Simulation summary

Compound	Symmetry	Functional	Saturation magnetic polarisation Js [T]	Spin polarisation P(EF) [%]
BaMg2PdAl	P4/mmm, No. 123	r2SCAN	0.082	18